Calculated properties

Crystal	Space group	System	Functional	Atomic volume [A^3/atom]
Pb4SSnTe4	R-3m	biaxial ε_∥ = -1%, (10-10) plane	r²SCAN+rVV10	32
B4GaP5	R3m	-	DFT-HSE06	13